Computed values

We ran r²SCAN on AsCa2SbZn (space group Cmc21) and found that its softest optical mode frequency at q = 0 (negative if unstable) is 60.71 cm^-1.

When FeIr6Mn (space group P4/mmm) is calculated with r2SCAN + SOC, the magnetocrystalline anisotropy K is -15.1 MJ/m³, the magnetocrystalline energy is -5.2 meV per magnetic atom and the spin magnetization μ₀M is 0.09 T.

We ran HISS on Ca3Zn (space group Pm-3m) (on the lattice of Ca3Mg) (remark: doubtful) and found that its Fermi velocity averaged over the Fermi surface is 5.619 10⁵ m/s.

When Br7Ca2CsRb2 (space group I4/mmm) is calculated with r2SCAN+rVV10, the volume per atom is 37.2 Å3/atom.

When Ba10N5ClF4 (space group R-3m) is calculated with r2SCAN shifted to the HSE06 gap, the refractive index in the long-wavelength limit is 2.17, the high-frequency dielectric constant is 4.73, the refractive index at a wavelength of 589 nm is 2.41, the birefringence Δn at long wavelengths is 0.009, the refractive-index anisotropy at 589 nm is 0.064 and the photon energy at which the direct absorption coefficient reaches 1 μm⁻¹ is 2.13 eV.

We ran r2SCAN+U+rVV10 on NaMnBr4 (space group C2/c) and found that its hole band mass in a direction inclined at 13° to [001] is 1.7 mₑ, its hole mass along the b-axis is 4.5 mₑ and its hole effective mass at 13° from the normal to the bc plane is 12 mₑ.

When K2PbSeTe (space group P21/m) is calculated with optB86b-vdW, the calculated widest gap in the density of states around E_F is 1.088 eV and the calculated HOMO-LUMO gap is 1.088 eV.

When Ge2La6PTe3 (space group C2/m) is calculated with r2SCAN+rVV10, the E_f is -1.64 eV/atom.

We ran DD-RSH-CAM on Sb4TeSe3Cl4 (space group P3m1) and found that its calculated VBM–CBM gap is 1.83 eV.

We ran r²SCAN on Au2PSr8 (space group P-1) and found that its avg. Bader charge (Sr) is 0.85 e, its avg. Bader charge (Au) is -2.12 e and its avg. Bader charge (P) is -2.23 e.

When LiCm2RuO6 (space group P21/c) is calculated with r2SCAN shifted to the HSE06 gap, the n_c(589 nm) is 2.73, the n(589 nm) for E ⊥ bc is 2.83 and the real part of the refractive index for E ∥ b at 589 nm is 2.90.

We ran HSE06 on Ge2Ni3Pt (space group P4mm) and found that its calculated VBM–CBM gap is 0.00 eV.

When Na2O6Sc2Tc (space group C2/m) is calculated with r²SCAN, the avg. Bader charge (Na) is 0.88 e, the avg. Bader charge (Sc) is 2.06 e, the avg. Bader charge (Tc) is 2.02 e and the avg. Bader charge (O) is -1.32 e.

We ran r²SCAN on Y2B3C (space group Imm2) (remark: doubtful: the cell and its end members may not have kept one structure) and found that its mixing enthalpy with respect to P6/mmm YB2 and P6/mmm YC2 is -64.99 meV/atom.

We ran SCAN on As5BGa3In (space group R3m) and found that its DOS near E_F (about ±0.2 eV) is 0.027 states/eV per atom.

When Hf2Pd2Ga3 (space group C2/m) is calculated with r²SCAN, the electric field gradient V_zz at Hf is -1.89 ×10²¹ V/m², the hafnium electric field gradient (EFG) asymmetry parameter is 0.85, the absolute value of the nuclear quadrupole coupling constant of hafnium is 154 MHz, the highest Hf NQR frequency is 30.5 MHz, the electric field gradient V_zz at Pd is -5.14 ×10²¹ V/m² and the palladium electric field gradient (EFG) asymmetry parameter is 0.07.

When Th2CoNi (space group P21/m) is calculated with r²SCAN, the E_f is -0.29 eV/atom.

When IrK2O4Rb2 (space group C2/m) is calculated with HSE06, the calculated E_g^dir is 2.41 eV.

When MoNiPt2 (space group Pmmm) is calculated with r²SCAN, the density of electronic states at ε_F is 0.73 per eV per atom.

We ran HSE06 + SOC on electrons in the conduction band of K3O3SV (space group P21/m) (remark: The electrons are so heavy that they may hop rather than move in bands, which the calculation assumes) and found that its Seebeck coefficient at 600 K and a carrier concentration of 1e+18 cm⁻³ is -794 uV/K, its Seebeck coefficient at 600 K and a carrier concentration of 1e+19 cm⁻³ is -595 uV/K, its Seebeck coefficient at 600 K and a carrier concentration of 1e+20 cm⁻³ is -397 uV/K and its Seebeck coefficient at 600 K and a carrier concentration of 1e+21 cm⁻³ is -198 uV/K.

When ordered Mg0.25Cd0.5Hg0.25Se (space group I-42m) (biaxially strained by +2.4% in the (001) plane) is calculated with r²SCAN, the softest optical mode frequency at q = 0 (negative if unstable) is 35.87 cm^-1.

When Ce2Te4O11Cl2 (space group P-1) is calculated with r²SCAN, the compression modulus is 26 GPa.

When Ba2CuGe4Pd3 (space group P-4m2) is calculated with r²SCAN, the theoretical density is 7.54 g/cm3.

When Fm-3m Pt(111) on Pnma ScAlO3(100) is calculated with r2SCAN+rVV10 (remark: this method failed a lab check: work of separation), the work of separation (WoS) is 1.71 J/m^2.